{"formula": "Hf2Ta2CN3", "sg": "P4mm, No. 99", "xc": "BLYP", "computed band gap [eV]": 0.00}
{"formula": "Sc5Co4Ni", "sg": "P4/mmm, No. 123", "xc": "DFT (r2SCAN)", "volume [Å³/atom]": 15.5}